Calculated properties

compound  space group  experiment  functional  vibrational entropy (50 K) [J/(mol K)]  vibrational entropy (100 K) [J/(mol K)]  vibrational entropy (200 K) [J/(mol K)]  vibrational entropy (298 K) [J/(mol K)]  vibrational entropy (600 K) [J/(mol K)]  vibrational entropy (1000 K) [J/(mol K)]
1T-vanadium(II) chloride (VCl2)  -  standard entropy = 23.2 cal/(mol K) (CdI2 type, 298 K)  r2SCAN+U+rVV10  6.9  24.6  60.3  86.4  136.2  174.0
InZr2C MAX phase  P63/mmc  -  r2SCAN meta-GGA  10.0  34.4  77.6  109.6  173.2  222.8